First-principles data

La3NiAg (C2/m) by DFT-r2SCAN → La 5d PDOS per atom integrated over occupied states 2.4, occupied La 5d band center relative to the Fermi level -1.41 eV, La 4f PDOS per atom integrated over occupied states 0.2, occupied La 4f band center relative to the Fermi level -1.28 eV, Ni 3d PDOS per atom integrated over occupied states 8.8, occupied Ni 3d band center relative to the Fermi level -2.08 eV